First-principles data

r²SCAN gives Ta₂V₃Mo₆ in C2/m a unit-cell volume of 338.6 Å³ and a number of atoms in the cell of 22.

r²SCAN gives BaPdF₄ in I4/mcm a conventional cell volume of 415.7 Å³ and a number of atoms in the cell of 24.